Computed values

| crystal | symmetry | method | result |
|---|---|---|---|
| Mn3GeAs4 | I-42m, #121 | r2SCAN | cell volume (Z = 2) 378.4 Å³; volume per atom 23.65 Å³ |
| GdInO2 | P-1, #2 | r2SCAN | unit cell volume (Z = 12) 791.5 Å³; volume per atom 16.49 Å³ |
| Ge2Si | I-4m2, #119 | Tersoff (force field) | volume of the conventional unit cell (12 atoms) 260.5 Å³ |
| Mn4P2S | R-3m, #166 | r2SCAN+rVV10 | unit cell volume (hexagonal axes) 345.7 Å³; number of atoms in the cell 21 |
| Ba3Lu2S6 | I4/mmm, #139 | LDA | conventional cell volume 603.1 Å³; number of formula units Z 2 |
| MnBiS2 | C2/m, #12 | PBEsol | cell volume 158.0 Å³; number of formula units Z 2; volume per atom 19.75 Å³ |
| InAl4As2Sb3 | Cm, #8 | LDA | cell volume V 536.0 Å³; number of formula units Z 2 |
| NdLaCo10 | Pmmm, #47 | PBE | unit-cell volume 171.2 Å³; number of formula units Z 1 |